Calculated properties

Within PET-OMAD-S (machine-learned potential), PbAg₂Se₂ [P3̄m1] is found to have a cell volume V (Z = 1) of 117.8 Å³.
Within GGA-PBE, matlockite-type BaFBr [P4/nmm] is found to have a volume of the unit cell (Z = 2) of 156.7 Å³ and a volume per atom of 26.12 Å³.
matlockite-type PbIF was studied in r2SCAN+rVV10, where its cell volume V equals 157.8 Å³ and its number of formula units Z equals 2.
Ba₃Cu₂ScInO₅Te₂ [Cmce] was studied in HSE, where its unit cell volume equals 2119 Å³, its number of atoms in the cell equals 112 and its volume per atom equals 18.92 Å³.
Within HSE, VMo₈ [I4/mmm] is found to have a unit-cell volume (Z = 2) of 272.2 Å³.
KTaO3 [Pm-3m] was studied in GGA-PBE, where its unit cell volume (5 atoms) equals 65.25 Å³ and its volume per atom equals 13.05 Å³.
Sc₂FeB₂ [P4/nmm] was studied in r²SCAN, where its cell volume V equals 136.2 Å³, its number of formula units Z equals 2 and its volume per atom equals 13.62 Å³.
Ba₂Ca₇ [P3̄1m] was studied in GGA-PBEsol, where its volume of the unit cell equals 395.7 Å³ and its number of atoms in the cell equals 9.
Within GFN1-xTB (tight binding), GaAlInBP₄ [Pm] is found to have a unit cell volume (8 atoms) of 162.8 Å³.
Within revTPSS, TiSnSi₂O₈ [Pmmm] is found to have a volume of the conventional unit cell of 118.2 Å³ and a number of atoms in the cell of 12.
Within r²SCAN, MgZrF₆ [Fm3̄m] is found to have a unit cell volume (Z = 4) of 508.2 Å³.
Within r²SCAN, RbFeIrAs₂ [I4̄m2] is found to have a volume of the unit cell of 219.7 Å³ and a number of formula units Z of 2.
Within r²SCAN, GeAs₂O₇ [P1̄] is found to have a conventional cell volume of 260.6 Å³, a number of atoms in the cell of 20 and a volume per atom of 13.03 Å³.
BaAg2MnO6 [P-1] was studied in r2SCAN+U, where its unit cell volume (Z = 4) equals 583.2 Å³.
CoRh₂CuAl₈ [Cmmm] was studied in GGA-PBE, where its unit cell volume equals 393.2 Å³ and its number of formula units Z equals 2.
Ge₄Se₃S [Pmn2₁] was studied in r2SCANh, where its unit cell volume equals 370.9 Å³ and its number of formula units Z equals 2.
Within GGA-PBEsol, SrAlInSnO₆ [R3] is found to have a unit cell volume (hexagonal axes, Z = 3) of 365.1 Å³ and a volume per atom of 12.17 Å³.
Within r²SCAN, TmFe6Sn6 [P6/mmm] is found to have a volume of the conventional unit cell of 225.8 Å³, a number of atoms in the cell of 13 and a volume per atom of 17.37 Å³.
Within PBE+D3(BJ), TaSSe [P6₃mc] is found to have a cell volume (6 atoms) of 117.9 Å³ and a volume per atom of 19.66 Å³.
Within r²SCAN, Sr₄Pd₃Au [Pmm2] is found to have a cell volume V of 222.0 Å³ and a number of atoms in the cell of 8.
CrTi₂Te₄ [C2/m] was studied in r²SCAN, where its unit cell volume equals 354.5 Å³, its number of formula units Z equals 2 and its volume per atom equals 25.32 Å³.
Within r2SCAN+rVV10, Ag8Hg3Sn4NbSe16 [P1] is found to have a unit cell volume of 868.2 Å³, a number of atoms in the cell of 32 and a volume per atom of 27.13 Å³.
Al₃InO₄ [Amm2] was studied in B3PW91, where its volume of the conventional unit cell (16 atoms) equals 224.5 Å³.
Within r²SCAN, NaMgScWN₄ [Pc] is found to have a unit-cell volume (16 atoms) of 225.4 Å³ and a volume per atom of 14.09 Å³.
Hf₃S₂Se₂Te₂ [P3m1] was studied in vdW-DF3-opt1, where its unit cell volume equals 226.5 Å³ and its number of atoms in the cell equals 9.
SmGd₂AlN [P4/mmm] was studied in GGA-PBEsol, where its unit cell volume equals 111.5 Å³ and its number of formula units Z equals 1.
Sc₅Sb₄O [Immm] was studied in MACE-MPA-0 (machine-learned potential), where its cell volume equals 449.6 Å³ and its number of atoms in the cell equals 20.
PdIr₂Si₂ [P3̄m1] was studied in GGA-PBEsol, where its unit cell volume equals 71.45 Å³ and its number of formula units Z equals 1.
Within GGA-PBEsol, GaAlS₃ [Cm] is found to have a unit cell volume of 378.8 Å³ and a number of atoms in the cell of 20.
TaW8 [I4/mmm] was studied in r²SCAN, where its conventional cell volume equals 290.2 Å³, its number of formula units Z equals 2 and its volume per atom equals 16.12 Å³.
Within PET-OMat-S (machine-learned potential), NaPt₂Se₃ [R3̄m] is found to have a unit-cell volume (hexagonal axes) of 855.6 Å³, a number of formula units Z of 6 and a volume per atom of 23.77 Å³.
Within r2SCAN+rVV10, Ca₂Bi₂Se₅ [P3̄m1] is found to have a cell volume of 249.8 Å³, a number of formula units Z of 1 and a volume per atom of 27.75 Å³.